{"compound": "In2Al3N4As", "space_group": "R3m", "method": "DFT-r2SCAN", "volume [Å³/atom]": 14.4}